La2 Pa1 Rb2 Se6 (C2/m, monoclinic)
functional: r²SCAN+rVV10
electron effective mass: 3.90 electron masses